Task: estimate the r²SCAN result for Ca2Ir2Pb (Immm) (lattice fixed to that of Ca2Ir2Al).
Answer: mean distance to the nearest neighbour 2.657 Å and mean distance from the Pb site to its 4 nearest neighbours 2.587 Å

Task: estimate the r2SCAN+rVV10 result for SbTe (Imm2).
Answer: absorption of a small sphere in water (400 to 700 nm) 9.4 μm²/μm³ and absorption of a small sphere in water (700 to 1350 nm) 2.3 μm²/μm³